Simulation summary

At the r2SCAN+rVV10 level, tetragonal RbLiHgSe2 (space group I-4m2) shows an average Bader volume of Rb of 28.4 Å^3, an average Bader volume of Li of 3.8 Å^3, an average Bader volume of Hg of 26.3 Å^3 and an average Bader volume of Se of 36.6 Å^3.
According to r²SCAN, rhombohedral Y2Ir5B2 (space group R-3m) has an average Bader volume of Y of 14.0 Å^3, an average Bader volume of Ir of 18.7 Å^3 and an average Bader volume of B of 6.5 Å^3.
At the r²SCAN level, rhombohedral Sr2CaAg9 (space group R-3m) shows an average Bader volume of Sr of 20.0 Å^3, an average Bader volume of Ca of 16.2 Å^3 and an average Bader volume of Ag of 23.4 Å^3.
At the r²SCAN level, tetragonal MgTi2Co2 (space group P4/mbm) shows an average Bader volume of Mg of 6.4 Å^3, an average Bader volume of Ti of 11.1 Å^3 and an average Bader volume of Co of 21.7 Å^3.
According to r2SCAN+rVV10, monoclinic Pb5SnS6 (space group C2/m) has an average Bader volume of Pb of 24.3 Å^3, an average Bader volume of Sn of 22.5 Å^3 and an average Bader volume of S of 27.8 Å^3.
At the r2SCAN+U level, rhombohedral NdFe3(BO3)4 (space group R32) shows an average Bader volume of Nd of 16.4 Å^3, an average Bader volume of Fe of 7.6 Å^3, an average Bader volume of B of 1.5 Å^3 and an average Bader volume of O of 13.2 Å^3.
At the r²SCAN level, tetragonal V2MoCo (space group P4/mmm) shows an average Bader volume of V of 10.4 Å^3, an average Bader volume of Mo of 17.2 Å^3 and an average Bader volume of Co of 14.6 Å^3.
At the r²SCAN level, tetragonal Ti3PtN (space group I4/mcm) shows an average Bader volume of Ti of 9.6 Å^3, an average Bader volume of Pt of 28.2 Å^3 and an average Bader volume of N of 11.1 Å^3.
At the r²SCAN level, tetragonal CrTiN (space group P4/nmm) shows an average Bader volume of Cr of 13.2 Å^3, an average Bader volume of Ti of 8.2 Å^3 and an average Bader volume of N of 10.8 Å^3.
According to r²SCAN, La4NiAl (space group P21/m) has an average Bader volume of La of 28.0 Å^3, an average Bader volume of Ni of 25.3 Å^3 and an average Bader volume of Al of 36.7 Å^3.
According to r²SCAN, orthorhombic Mg6NiCu (space group Amm2) has an average Bader volume of Mg of 9.3 Å^3, an average Bader volume of Ni of 41.3 Å^3 and an average Bader volume of Cu of 37.9 Å^3.
At the r²SCAN level, tetragonal Sc3MnRh4 (space group P4/mmm) shows an average Bader volume of Sc of 9.9 Å^3, an average Bader volume of Mn of 11.5 Å^3 and an average Bader volume of Rh of 21.5 Å^3.